DFT results

Sc3NiRh2Sn3 [P-62m] by r²SCAN => mean imaginary part of the interband dielectric function from 800 to 2500 nm 18
Mn2InSbO6 [P-1] by r2SCAN+U => theoretical E_gap with SO coupling 1.16 eV
Ti6PdBi [Pm-3] by r²SCAN => density of states at the Fermi level with spin-orbit coupling 0.69 per eV per atom
Mn3CdGe2 [P6/mmm, hexagonal] by HSE03 => theoretical Eg 0.00 eV
Ho2Si4CN6 [P2_1/c, monoclinic], Si monovacancy, site 4e at 0.18 0.23 0.66 by r2SCAN with HSE06 band edges (remark: further charges may be stable) => no. of unpaired electrons for defect charge +4 0.00, no. of unpaired electrons for defect charge +2 0.00, no. of unpaired electrons for defect charge -3 1, no. of unpaired electrons for defect charge -4 0.00
Sr2MgHgSn2 [P3m1, trigonal], (01-12) surface by r2SCAN+rVV10 => surface energy γ 0.79 J/m²
Mn3CrSe6 [R-3, rhombohedral] by r²SCAN => average atomic basin volume of manganese from Bader analysis 11.1 Å³, average atomic basin volume of chromium from Bader analysis 11.0 Å³, average atomic basin volume of selenium from Bader analysis 27.7 Å³
SrAl2Se4 [Cccm], at 300 K by r2SCAN+rVV10 => median speed of heat-carrying phonons along the highest-κ direction 1.6 km/s, median phonon scattering time for heat-carrying modes in the direction of best heat conduction 9.1 ps